First-principles data

* Ni2GaS3 (Cc): r2SCAN+U and PBEsol+U frequency of the most intense IR-active phonon 340 1/cm, band strength A of the most intense IR absorption 230 km/mol, ΣI_IR 1193 km/mol, frequency of the highest polar LO mode 385 1/cm